DFT results

r2SCAN+rVV10 predicts that C8H17NO2 (P2_1) has an electron density of states mass of 5.9 m_e, an effective density of conduction states at 300 K of 3.6e+20 per cm³, a distance to the next conduction band of 0.01 eV, a hole mass of 12 m_e, a hole density of states mass of 15 m_e and an effective density of valence states at 300 K of 1.5e+21 per cm³.
r2SCAN+U predicts that Ba2CrO4 (P2_1/c) has an electron density of states mass of 0.88 m_e, an effective density of conduction states at 300 K of 2.1e+19 per cm³, a distance to the next conduction band of its spin of 0.18 eV, a distance to the conduction bottom of the other spin of 0.18 eV, a hole mass of 9.7 m_e and a hole density of states mass of 5.9 m_e.
r2SCAN predicts that cesium cadmium phosphate (CsCdPO4) (P2_1) has an electron density of states mass of 0.50 m_e, an effective density of conduction states at 300 K of 8.9e+18 per cm³, a distance to the next conduction band of 1.25 eV, a hole mass of 5.5 m_e, a hole density of states mass of 6.7 m_e and an effective density of valence states at 300 K of 4.4e+20 per cm³.
r2SCAN+rVV10 predicts that C8H4F4N2O4 (C2/c) has an electron density of states mass of 6.7 m_e, an effective density of conduction states at 300 K of 4.4e+20 per cm³, a distance to the next conduction band of 0.00 eV, a hole mass of 7.5 m_e, a hole density of states mass of 11 m_e and an effective density of valence states at 300 K of 9e+20 per cm³.